DFT results

crystal & space group & functional & E_hull [meV/atom] & cohesive energy of the solid [eV per atom] & ρ_calc [g/cm3] & SOC-corrected formation energy [eV per atom] \\
\hline
orthorhombic Cs2SbAs2 & No. 69 & r2SCAN+rVV10 & 16 & 2.65 & 4.28 & -0.553 \\